DFT results

We ran DFT-r2SCAN on orthorhombic Ca₃GaAs₃ (space group #62) and found that its rms displacement at 298 K (Ca, a) is 0.104 Å, its rms displacement at 298 K (Ca, b) is 0.101 Å, its rms displacement at 298 K (Ca, c) is 0.107 Å, its rms displacement at 298 K (Ga, a) is 0.096 Å, its rms displacement at 298 K (Ga, b) is 0.091 Å and its rms displacement at 298 K (Ga, c) is 0.096 Å.

When monoclinic GaRuO₄ (space group #14) is calculated with DFT-r2SCAN, the rms displacement at 298 K (O, a) is 0.070 Å, the rms displacement at 298 K (O, b) is 0.073 Å and the rms displacement at 298 K (O, c) is 0.070 Å.

We ran DFT-r2SCAN on monoclinic K₂CO₃ (space group #14) and found that its rms displacement at 298 K (O, a) is 0.129 Å, its rms displacement at 298 K (O, b) is 0.136 Å and its rms displacement at 298 K (O, c) is 0.178 Å.

When HfZr3O8 (space group P-1) is calculated with DFT-r2SCAN, the rms displacement at 298 K (O, a) is 0.071 Å, the rms displacement at 298 K (O, b) is 0.073 Å and the rms displacement at 298 K (O, c) is 0.074 Å.

We ran DFT-r2SCAN on triclinic K₃GeO₃(NH₂) (space group #2) and found that its rms displacement at 298 K (K, a) is 0.138 Å, its rms displacement at 298 K (K, b) is 0.136 Å, its rms displacement at 298 K (K, c) is 0.126 Å, its rms displacement at 298 K (Ge, a) is 0.097 Å, its rms displacement at 298 K (Ge, b) is 0.101 Å and its rms displacement at 298 K (Ge, c) is 0.098 Å.

We ran DFT-r2SCAN on orthorhombic SrMgPt (space group #62) and found that its rms displacement at 298 K (Pt, a) is 0.095 Å, its rms displacement at 298 K (Pt, b) is 0.095 Å and its rms displacement at 298 K (Pt, c) is 0.112 Å.

When monoclinic Y₄N₂Se₂S (space group #12) is calculated with DFT-r2SCAN, the rms displacement at 298 K (Y, a) is 0.077 Å, the rms displacement at 298 K (Y, b) is 0.071 Å, the rms displacement at 298 K (Y, c) is 0.075 Å, the rms displacement at 298 K (N, a) is 0.087 Å, the rms displacement at 298 K (N, b) is 0.077 Å and the rms displacement at 298 K (N, c) is 0.082 Å.

When orthorhombic Rb₂CoO₃ (space group #64) is calculated with r2SCAN+U, the rms displacement at 298 K (Rb, a) is 0.128 Å, the rms displacement at 298 K (Rb, b) is 0.135 Å, the rms displacement at 298 K (Rb, c) is 0.130 Å, the rms displacement at 298 K (Co, a) is 0.085 Å, the rms displacement at 298 K (Co, b) is 0.105 Å and the rms displacement at 298 K (Co, c) is 0.092 Å.

When orthorhombic LaAu (space group #62) is calculated with DFT-r2SCAN, the rms displacement at 298 K (La, a) is 0.106 Å, the rms displacement at 298 K (La, b) is 0.104 Å, the rms displacement at 298 K (La, c) is 0.107 Å, the rms displacement at 298 K (Au, a) is 0.119 Å, the rms displacement at 298 K (Au, b) is 0.103 Å and the rms displacement at 298 K (Au, c) is 0.113 Å.

When Sn7GeO16 (space group Immm) is calculated with DFT-r2SCAN, the rms displacement at 298 K (O, a) is 0.077 Å, the rms displacement at 298 K (O, b) is 0.079 Å and the rms displacement at 298 K (O, c) is 0.062 Å.

We ran DFT-r2SCAN on Ag2SnF7 (space group C2/c) and found that its rms displacement at 298 K (F, a) is 0.143 Å, its rms displacement at 298 K (F, b) is 0.133 Å and its rms displacement at 298 K (F, c) is 0.158 Å.

We ran DFT-r2SCAN on hexagonal YAlCO (space group #186) and found that its rms displacement at 298 K (O, c) is 0.059 Å and its rms displacement at 298 K (O, perpendicular to c) is 0.074 Å.

When monoclinic Ba(SCN)₂ (space group #15) is calculated with DFT-r2SCAN, the rms displacement at 298 K (N, a) is 0.196 Å, the rms displacement at 298 K (N, b) is 0.152 Å, the rms displacement at 298 K (N, c) is 0.155 Å, the rms displacement at 298 K (S, a) is 0.162 Å, the rms displacement at 298 K (S, b) is 0.179 Å and the rms displacement at 298 K (S, c) is 0.311 Å.

We ran r2SCAN+rVV10 on DyCo(CN)6·4H2O (space group Cmcm) and found that its rms displacement at 298 K (Dy, a) is 0.090 Å, its rms displacement at 298 K (Dy, b) is 0.097 Å, its rms displacement at 298 K (Dy, c) is 0.087 Å, its rms displacement at 298 K (Co, a) is 0.089 Å, its rms displacement at 298 K (Co, b) is 0.091 Å and its rms displacement at 298 K (Co, c) is 0.089 Å.

When Ba7Bi(BO3)6 (space group R-3) is calculated with DFT-r2SCAN, the rms displacement at 298 K (O, c) is 0.110 Å and the rms displacement at 298 K (O, perpendicular to c) is 0.124 Å.

When monoclinic LaV₃O₉ (space group #11) is calculated with DFT-r2SCAN, the rms displacement at 298 K (O, a) is 0.115 Å, the rms displacement at 298 K (O, b) is 0.110 Å and the rms displacement at 298 K (O, c) is 0.108 Å.